Task: estimate the HSE06 result for Rb2Zn3Se4 in Ibam.
Answer: computed band gap 3.20 eV

Q: What does HSE06 give for holes in KTbGeS4 in P21?
A: The S (300 K, doping 1e+18 cm⁻³) is 566 μV K⁻¹, the S (300 K, doping 1e+19 cm⁻³) is 368 μV K⁻¹, the S (300 K, doping 1e+20 cm⁻³) is 179 μV K⁻¹ and the S (300 K, doping 1e+21 cm⁻³) is 36 μV K⁻¹.

Q: What does HSE06 give for NaLuSc2In2Se6 in Cmcm?
A: The computed band gap is 1.14 eV.

Task: estimate the r2SCAN result for the (111) face of Ba2CaPd3O6 in Fmmm (O-terminated, with CaPdO beneath).
Answer: outward relaxation of surface O atoms relative to the slab center -0.38 Å

Q: What does PBEsol give for ZrIrNiSi2 in I-4m2?
A: The frequency of the lowest Γ-point optical mode (negative values denote imaginary frequencies) is 137.0 cm-1.

Task: estimate the r2SCAN result for Y3RuAu2 in P4/mmm.
Answer: shear modulus 38.7 GPa, Young's modulus 103 GPa, Poisson's ratio (μ) 0.33, density ρ 9.65 g cm⁻³, bulk modulus under hydrostatic loading 102 GPa and universal anisotropy 0.03

Task: estimate the r2SCAN result for La2GaGe2 in C2/m (remark: metallic, and in good metals electrons carry most of the heat).
Answer: ratio of bulk to shear moduli (K/G) 1.54, longitudinal sound velocity 4.36 km s⁻¹, shear sound velocity 2.57 km s⁻¹, average speed of sound 2.85 km s⁻¹, characteristic Debye temperature Θ 289 K and minimum lattice thermal conductivity 0.61 W/m-K

Q: What does r²SCAN with HSE06 band edges give for a titanium digermanide/cadmium selenide (0001) Schottky contact (remark: this method failed a lab check: a barrier's change between two contacts on one III–V crystal; this method failed a lab check: a barrier's change between two nitrides or other such compounds on Si or Ge)?
A: The n-type SBH is -0.33 eV and the p-type SBH is 1.74 eV.

Task: estimate the r2SCAN result for caesium hexafluorosilicate in Fm-3m.
Answer: K_0 20 GPa

Task: estimate the r²SCAN+rVV10 result for Ca3TeSe2 in P-3m1 (calculated at 300 K).
Answer: cubic anharmonic force as a percentage of the harmonic force at classical thermal displacements 19, four-phonon percentage of the total scattering rate of heat-carrying phonons 9 and coherences' conductivity κ_C as a percentage of total lattice thermal conductivity 2

Q: What does r²SCAN+U give for alpha-quartz-type iron(III) phosphate in P3_121?
A: The energy above the ground-state hull is 16 meV atom⁻¹ and the density ρ is 3.02 g cm⁻³.
Experimentally, it has a density of 3.05 g/cm³ (α).

Q: What does r²SCANh give for CaAgAsS4 in I-4?
A: The computed band gap is 2.82 eV.

Task: estimate the r2SCAN result for LaAgGa3 in I4mm.
Answer: average La Bader charge 1.50 e, average Ag Bader charge -0.81 e and average Ga Bader charge -0.23 e

Task: estimate the r2SCAN result for LaSc3Au2 in Pmc2_1.
Answer: intraband plasma frequency 2.15 eV, r.m.s. Fermi speed 2.25 ×10⁵ m/s, ρλ 26.1 ×10⁻¹⁶ Ω m², lowest Drude plasma frequency 1.53 eV, Drude plasma energy (maximum over directions) 2.52 eV and ρ_0λ along the best axis 18.9 ×10⁻¹⁶ Ω m²

Q: What does r²SCAN+SOC give for electrons in KCd(CO3)F in P-6c2?
A: The maximum PF/τ at room temperature is 3.1 ×10¹⁰ W/(m K² s), the maximum PF/τ at 600 K is 8.8 ×10¹⁰ W/(m K² s) and the maximum PF/τ at 900 K is 16 ×10¹⁰ W/(m K² s).

Task: estimate the r2SCAN result for Cu2TeS in Cmc2_1.
Answer: cell volume per atom 20.7 Å³ per atom

Q: What does PBEsol give for cadmium monoxide in Fm-3m?
A: The frequency of the q = 0 transverse optical mode is 253 cm-1.
Measurements on it find a zone-centre TO phonon of 270 cm⁻¹ (cubic).

Task: estimate the r2SCAN result for RbMg(CO3)F in P-62m.
Answer: wavenumber of the most intense infrared band 1473 cm-1, integrated IR intensity (strongest peak) 2215 km/mol, sum of IR intensities 3797 km/mol and frequency of the highest polar LO mode 1582 cm-1

Q: What does r2SCAN give for the (010) face of V8Cr2Ir in C2/m (V8Cr2Ir-terminated, with V8Cr2Ir beneath)?
A: The mean in-plane tensile surface stress is 2.9 N/m.

Task: estimate the r2SCAN result for La2CuGe2 in C2/m.
Answer: orbital-resolved DOS at E_F for La 5d (eV⁻¹ per La atom) 0.34, orbital-resolved DOS at E_F for La 4f (eV⁻¹ per La atom) 0.034, orbital-resolved DOS at E_F for Cu 3d (eV⁻¹ per Cu atom) 0.055, orbital-resolved DOS at E_F for Ge 4s (eV⁻¹ per Ge atom) 0.009 and orbital-resolved DOS at E_F for Ge 4p (eV⁻¹ per Ge atom) 0.12

Q: What does HSE06+SOC give for electrons in Al2WO6 in P42/mnm?
A: The maximum PF/τ at room temperature is 5.0 ×10¹⁰ W/(m K² s), the maximum PF/τ at 600 K is 13 ×10¹⁰ W/(m K² s) and the maximum PF/τ at 900 K is 22 ×10¹⁰ W/(m K² s).

Task: estimate the HSE06 result for TaMoRhPt in Pmmm.
Answer: frequency of the lowest Γ-point optical mode (negative values denote imaginary frequencies) 119.1 cm-1

Task: estimate the r2SCAN result for the (110) face of CuTiRuO6 in P4_2nm.
Answer: γ_surf 0.64 J/m²

Q: What does r2SCAN give for Sr2Cu2O5 in Pbam?
A: The ρλ product along the least favorable axis is 125 ×10⁻¹⁶ Ω m².

Task: estimate the r²SCAN, from the Fermi surface result for Ir3Au2 in R-3m.
Answer: mean plasma frequency 6.35 eV

Task: estimate the r2SCAN result for Ta5CuS in F-43m.
Answer: intraband plasma frequency 1.47 eV, r.m.s. Fermi speed 2.00 ×10⁵ m/s and ρλ 47.2 ×10⁻¹⁶ Ω m²

Q: What does r2SCAN give for CaAu6Bi2 in P3m1?
A: The cell volume per atom is 21.4 Å³ per atom.

Q: What does r2SCAN give for Cu6Ge in R-3?
A: The ΔH_f is 0.01 eV/atom.

Q: What does optB88-vdW give for the (110) face of Zr2AuB2 in Cmmm (12.2 Å slab)?
A: The computed band gap is 0.00 eV.

Task: estimate the PBEsol result for NaInSe2 in C2 (cell parameters taken from NaInS2).
Answer: frequency of the lowest Γ-point optical mode (negative values denote imaginary frequencies) 26.93 cm-1

Task: estimate the HSE06 result for the Ge-Zn pair (Ge_{Al}–Zn_{Al}) in w-aluminium nitride.
Answer: (0/+1) thermodynamic transition level above the valence band edge 0.41 eV, (0/+1) thermodynamic transition level below the conduction band edge 5.19 eV, (−2/0) thermodynamic transition level above the valence band edge 5.19 eV and (−2/0) thermodynamic transition level below the conduction band edge 0.41 eV

Q: What does LDA give for HfPd5Al in P4/mmm?
A: The cell volume per atom is 15.2 Å³ per atom.